| compound | space group | theory | result |
|---|---|---|---|
| CoGeMnTi | No. 216 | DFT-r2SCAN | elastic modulus c11 395 GPa; elastic modulus c12 135 GPa; elastic modulus c44 136 GPa |
| Cs3P7 | P41 | r2SCAN+rVV10 | elastic modulus c16 0.8 GPa |
| SrAg2GeSe2S2 | C2 | DFT-r2SCAN | elastic modulus c11 68.0 GPa; elastic modulus c12 29.2 GPa; elastic modulus c13 37.2 GPa; elastic modulus c22 52.8 GPa; elastic modulus c23 31.9 GPa; elastic modulus c33 76.3 GPa |
| NiV2O6 | P-1 | r2SCAN+U | elastic modulus c44 67.7 GPa; elastic modulus c55 68.3 GPa; elastic modulus c66 53.9 GPa; elastic modulus c14 4.3 GPa; elastic modulus c15 -2.5 GPa; elastic modulus c16 -3.5 GPa |
| Ca3Cu3O16P4 | No. 14 | DFT-r2SCAN | elastic modulus c11 131 GPa; elastic modulus c12 32.1 GPa; elastic modulus c13 56.8 GPa; elastic modulus c22 116 GPa; elastic modulus c23 50.7 GPa; elastic modulus c33 178 GPa |
| HfMnO6Sn | No. 102 | r2SCAN+U and HSE06 | elastic modulus c11 284 GPa; elastic modulus c12 193 GPa; elastic modulus c13 152 GPa; elastic modulus c33 449 GPa; elastic modulus c44 111 GPa; elastic modulus c66 215 GPa |
| ClMn3Na2O14P4Rb | No. 15 | r2SCAN+U | elastic modulus c44 35.4 GPa; elastic modulus c55 48.1 GPa; elastic modulus c66 29.2 GPa; elastic modulus c15 -21.9 GPa; elastic modulus c25 -9.7 GPa; elastic modulus c35 -15.8 GPa |
| C7H6BFO2 | No. 2 | r2SCAN+rVV10 | elastic modulus c44 5.5 GPa; elastic modulus c55 8.7 GPa; elastic modulus c66 6.9 GPa; elastic modulus c14 -1.3 GPa; elastic modulus c15 1.2 GPa; elastic modulus c16 -1.2 GPa |
| Sr2LaZn9 | R-3m | DFT-r2SCAN | elastic modulus c11 79.5 GPa; elastic modulus c12 48.6 GPa; elastic modulus c13 40.9 GPa; elastic modulus c33 94.2 GPa; elastic modulus c44 29.1 GPa; elastic modulus c14 -3.9 GPa |
| Ge3Pt4Sr2Zn | No. 115 | DFT-r2SCAN | elastic modulus c11 155 GPa; elastic modulus c12 69.3 GPa; elastic modulus c13 103 GPa; elastic modulus c33 146 GPa; elastic modulus c44 35.2 GPa; elastic modulus c66 3.7 GPa |
| CaIn2Sc | No. 123 | DFT-r2SCAN | elastic modulus c11 62.9 GPa; elastic modulus c12 45.9 GPa; elastic modulus c13 46.5 GPa; elastic modulus c33 64.1 GPa; elastic modulus c44 48.0 GPa; elastic modulus c66 51.7 GPa |
| Al3Ho | No. 166 | DFT-r2SCAN | elastic modulus c11 135 GPa; elastic modulus c12 35.6 GPa; elastic modulus c13 54.7 GPa; elastic modulus c33 173 GPa; elastic modulus c44 78.0 GPa; elastic modulus c14 -3.0 GPa |
| AlIrPdSc | No. 216 | DFT-r2SCAN | elastic modulus c11 179 GPa; elastic modulus c12 170 GPa; elastic modulus c44 78.9 GPa |
| Ba6As3O | Cmc21 | r2SCAN+rVV10 | elastic modulus c44 7.7 GPa; elastic modulus c55 9.0 GPa; elastic modulus c66 5.1 GPa |
| MnPd4Pt | Cmmm | DFT-r2SCAN | elastic modulus c11 237 GPa; elastic modulus c12 150 GPa; elastic modulus c13 160 GPa; elastic modulus c22 243 GPa; elastic modulus c23 153 GPa; elastic modulus c33 238 GPa |
| AlY2Zn2 | No. 65 | DFT-r2SCAN | elastic modulus c11 121 GPa; elastic modulus c12 52.2 GPa; elastic modulus c13 58.8 GPa; elastic modulus c22 120 GPa; elastic modulus c23 46.6 GPa; elastic modulus c33 82.6 GPa |